IrZn₂ (Fm3̄m, No. 225) was studied in SevenNet-0 (machine-learned potential), where its cell volume V (Z = 4) equals 213.6 Å³ and its volume per atom equals 17.80 Å³.